DFT-r2SCAN predicts that Ga5FeSc(001) surface (P4/mmm) has a specific surface energy of 1.23 J/m².
DFT-PBEsol predicts that AlPt9(0001) surface (P-62m) has a specific surface energy of 1.65 J/m².
DFT-r2SCAN predicts that Ga4FeTc3(104) surface (P4/mmm) has a specific surface energy of 1.35 J/m².
r²SCAN+rVV10 gives In2Zn5Te8(140) surface (C2) a specific surface energy of 0.49 J/m².
r²SCAN+rVV10 predicts that Bi4Ni2Mg(023) surface (Cmcm) (Bi termination above Bi, MgBi, Ni and NiBi) has a specific surface energy of 0.58 J/m².
r²SCAN+rVV10 gives TaCsI6(201) surface (C2/c) a specific surface energy of 0.22 J/m².
MS-B86bl predicts that Rh3ZrY2(10-10) surface (P-3m1) (thickness t = 16.3 Å) (remark: doubtful: it includes the strain energy of another functional's geometry) has a specific surface energy of 1.32 J/m².
r²SCAN+rVV10 gives AuLaBaTe2S(011) surface (Cmcm) (Au termination above Te) a specific surface energy of 0.53 J/m².
r²SCAN+rVV10 predicts that barium polonide(10-10) surface (P63/mmc) has a specific surface energy of 0.47 J/m².
PET-OMat-S (machine-learned potential) gives Ti6CN3(100) surface (P21/m) (thickness t = 8.0 Å) a specific surface energy of 2.27 J/m².
r²SCAN+rVV10 gives SnNa3Cl7(31-1) surface (Cm) a specific surface energy of 0.17 J/m².
DFT-HSE06 gives the (101) surface of EuOBr (P4/nmm) (10.6 Å film) (remark: doubtful: it includes the strain energy of another functional's geometry) a specific surface energy of 0.80 J/m².